With r²SCAN, we obtain for K2SrBe2F8 (R-3m, rhombohedral) a B_0 of 50 GPa. With PET-OMat-S (machine-learned potential), we obtain for SiGe (P-3m1, trigonal) a cell volume per atom of 22.0 Å3/atom. Measurements on SrF2 (fluorite, Fm-3m) at ambient pressure find a static permittivity of 6.4647 (298 K). With GGA-PBE, we obtain for cubic SrF2 (under 8 GPa pressure) a static dielectric constant κ of 6.2. With r2SCAN+rVV10, we obtain for Cs2NaVI6 (C2/m) an E_form of -1.30 eV/atom.